crystal  space group  method  remark  result
B2 cesium bromide  -  r2SCAN+rVV10  -  cell volume 77.36 Å³; number of atoms in the cell 2
tetragonal europium vanadate  I4$_1$/amd, no. 141  BLYP  -  cell volume 356.4 Å³; number of atoms in the cell 24
Ba$_2$PoTe  P4/mmm, no. 123  DFT (r2SCAN)  -  cell volume (4 atoms) 181.7 Å³
tantalum monoxide (TaO)  R$\bar{3}$m, no. 166  DFT (r2SCAN)  -  cell volume (hexagonal axes, Z = 3) 66.30 Å³
Zr$_3$TaZn$_8$  R3m, no. 160  DFT (r2SCAN)  -  cell volume (hexagonal axes, 36 atoms) 576.7 Å³
indium bismuthide (InBi)  P4/nmm, no. 129  DFT-PBE  -  cell volume 123.9 Å³; number of atoms in the cell 4; volume per atom 30.97 Å³
Ag$_2$InNbO$_5$  P4mm, no. 99  DFT (r2SCAN)  -  cell volume (Z = 1) 129.9 Å³
CdSnGe$_2$P$_4$  I$\bar{4}$, no. 82  DFT (r2SCAN)  -  cell volume (16 atoms) 368.5 Å³
Mg$_{30}$MnTiO$_{32}$  P4/mmm, no. 123  r2SCAN+U  -  cell volume (64 atoms) 602.9 Å³
CoAg  P$\bar{6}$m2, no. 187  DFT-PBEsol  -  cell volume (Z = 1) 27.57 Å³
Ti$_6$Ga$_2$BC  C2/m, no. 12  hybrid DFT (HSE06)  -  cell volume 285.8 Å³; number of formula units Z 2
In4B2N4AsP  Cm  DFT (r2SCAN)  -  cell volume 349.3 Å³; number of atoms in the cell 24
tetragonal SrTiO3  I4/mcm  rigid-ion Morse (force field)  doubtful  cell volume 241.4 Å³; number of atoms in the cell 20
Al4GeO8  P-4m2  DFT (r2SCAN)  -  cell volume (Z = 1) 120.1 Å³
La2LuAlO6  R-3  DFT (LDA)  -  cell volume (hexagonal axes) 368.3 Å³; number of formula units Z 3
CaLaNi8B2  P6/mmm  DFT (r2SCAN)  -  cell volume 149.4 Å³; number of formula units Z 1
La2Pd2In  P4/mbm  DFT-PBEsol  -  cell volume (10 atoms) 238.6 Å³
strontium orthostannate (Sr$_2$SnO$_4$)  Pbam, no. 55  DFT (r2SCAN)  -  cell volume 207.3 Å³; number of atoms in the cell 14
ScIn$_2$B$_2$N$_5$  R3m, no. 160  hybrid DFT (HSE06)  -  cell volume (hexagonal axes) 339.6 Å³; number of atoms in the cell 30; volume per atom 11.32 Å³
Ti$_2$Pt$_2$InSb  I$\bar{4}$2d, no. 122  PET-OMat-S+D3(BJ) (machine-learned potential)  -  cell volume 467.0 Å³; number of atoms in the cell 24
Sn$_3$Ge$_7$  R3m, no. 160  DFT-PBEsol  -  cell volume (hexagonal axes) 807.2 Å³; number of atoms in the cell 30
HfZrSnSe$_6$  P3m1, no. 156  DFT (r2SCAN)  -  cell volume (Z = 1) 226.0 Å³
K2TlFeO4  I-4  N12  not the ground state  cell volume 280.5 Å³; number of atoms in the cell 16
Li2SbNbO6  R3  MACE-MPA-0 (machine-learned potential)  -  cell volume (hexagonal axes, Z = 3) 354.2 Å³; volume per atom 11.81 Å³